Simulation summary

Formula & Space group & Method & Result \\
\hline
AgTiCd$_4$Li$_4$ & P4/m & r²SCAN & volume of the unit cell (Z = 1) 181.6 Å³ \\
In(HCO2)2(OH) & I-42d & r²SCAN & volume of the unit cell (Z = 8) 954.8 Å³; volume per atom 10.85 Å³ \\